DFT results

PBE run on 3C-SiC in F-43m finished: conventional cell volume (8 atoms) = 83.79 Å³, volume per atom = 10.47 Å³
r2SCAN run on elpasolite Rb2KScF6 in Fm-3m finished: conventional cell volume (Z = 4) = 734.4 Å³, volume per atom = 18.36 Å³
MACE-MPA-0 (machine-learned potential) run on CoCu in P-3m1, #164 finished: conventional cell volume (Z = 4) = 91.76 Å³
r2SCAN run on Li6(SO4)2S in C2 finished: conventional cell volume = 425.0 Å³, number of formula units Z = 2
PBE run on ordered Mg0.5Zn0.5O in P3m1, #156 finished: conventional cell volume = 49.36 Å³, number of atoms in the cell = 4
r2SCAN run on Al8CaMn4 in I4/mmm, #139 finished: conventional cell volume = 414.2 Å³, number of formula units Z = 2
r2SCAN run on Ag5Cu3O16P4 in C2/c, #15 finished: conventional cell volume = 1375 Å³, number of atoms in the cell = 112, volume per atom = 12.28 Å³
LDA run on Na3IF2 in P-3m1 finished: conventional cell volume (6 atoms) = 103.2 Å³
r2SCAN run on MoTa2Nb4 in C2/m finished: conventional cell volume = 247.0 Å³, number of atoms in the cell = 14
r2SCAN run on Sc5TiW2Zn4 in I4mm, #107 finished: conventional cell volume (24 atoms) = 434.0 Å³
PBEsol run on AuS2Y in C2/m, #12 finished: conventional cell volume (Z = 2) = 207.9 Å³
r2SCAN run on MgCd2O3 in C2/m finished: conventional cell volume = 284.2 Å³, number of formula units Z = 4
r2SCAN+rVV10 run on F5KOV2 in Imma, #74 finished: conventional cell volume (36 atoms) = 530.3 Å³
LDA run on MoN2W in P3m1, #156 finished: conventional cell volume = 45.53 Å³, number of formula units Z = 1, volume per atom = 11.38 Å³
r2SCAN run on GeSc3 in Cmcm, #63 finished: conventional cell volume = 355.5 Å³, number of atoms in the cell = 16, volume per atom = 22.22 Å³
SCAN run on RuIr3O8 in Cmmm finished: conventional cell volume = 252.9 Å³, number of atoms in the cell = 24, volume per atom = 10.54 Å³